Simulation summary

[vdW-DF] CaPt₃ZnAl [P2/m, #10]: cell volume V = 112.2 Å³, number of formula units Z = 1
[BLYP] Nb₂AlC MAX phase: unit cell volume = 121.5 Å³, number of atoms in the cell = 8
[DFT-PBEsol] CsTiTeSe [Cc, #9]: cell volume V (16 atoms) = 594.3 Å³
[MACE-MPA-0 (machine-learned potential)] ordered Ga₀.₇₅Al₀.₂₅Sb₀.₂₅P₀.₇₅ [Pm, #6]: unit cell volume (8 atoms) = 184.3 Å³
[DFT (r2SCAN)] Sc₂AgAl [Fm-3m, #225]: unit-cell volume (16 atoms) = 319.5 Å³, volume per atom = 19.97 Å³
[CHGNet 0.3.0 (machine-learned potential)] delta-WN [P-6m2]: conventional cell volume (2 atoms) = 20.80 Å³
[DFT-PBE] B2 NiAl [Pm-3m, #221]: unit cell volume (2 atoms) = 24.24 Å³, volume per atom = 12.12 Å³
[HISS] Cr3C [Pnma]: unit cell volume = 147.0 Å³, number of formula units Z = 4
[PET-OMat-S+D3(BJ) (machine-learned potential)] Ag₂SiSe₃ [Cc, #9]: unit cell volume = 545.5 Å³, number of atoms in the cell = 24
[rVV10] Sn₂AsBr [Amm2, #38]: volume of the conventional unit cell = 233.7 Å³, number of atoms in the cell = 8
[r2SCAN+D3(BJ)] C₁₀H₁₆N₄O₄ [P2₁/c, #14]: volume of the conventional unit cell = 619.4 Å³, number of formula units Z = 2
[DFT (r2SCAN)] rock salt ScN [Fm-3m, #225]: unit cell volume (8 atoms) = 91.12 Å³, volume per atom = 11.39 Å³
[r2SCAN+rVV10] ilmenite-type MnSnO₃ [R-3, #148]: cell volume (hexagonal axes, 30 atoms) = 357.6 Å³
[DFT (r2SCAN)] Nb₃AuZn [I4mm, #107]: unit cell volume = 171.0 Å³, number of atoms in the cell = 10
[WC] Cs₂MgI₄ [I4/mmm, #139]: cell volume V = 627.9 Å³, number of atoms in the cell = 14
[DFT (r2SCAN)] MnRu3Ga2 [P-3m1]: volume of the conventional unit cell (6 atoms) = 80.22 Å³